DFT results

Formula & Symmetry & Functional & Result \\
\hline
LiC3O3N3H3Cl & R3m & r2SCAN+rVV10, harmonic & lowest Γ-point optical phonon frequency (r2SCAN, negative if imaginary) 32 cm-1; highest zone-centre mode frequency from r²SCAN, neglecting LO–TO splitting 3201 cm-1; lowest cell-doubling phonon frequency (r2SCAN, negative if imaginary) -30 cm-1; softest unstable phonon frequency calculated with the r2SCAN functional (negative, or 0 if there is none) -30 cm-1; max. phonon freq. (r2SCAN) 3223 cm-1 \\
Pd$_{2}$Zr$_{3}$Hf & P4mm, #99 & r2SCAN, harmonic & lowest Γ-point optical phonon frequency (r2SCAN, negative if imaginary) 26 cm-1; highest zone-centre mode frequency from r²SCAN, neglecting LO–TO splitting 224 cm-1; lowest cell-doubling phonon frequency (r2SCAN, negative if imaginary) 13 cm-1; softest unstable phonon frequency calculated with the r2SCAN functional (negative, or 0 if there is none) 0 cm-1; max. phonon freq. (r2SCAN) 224 cm-1; avg. phonon freq. (DFT, r2SCAN) 128 cm-1 \\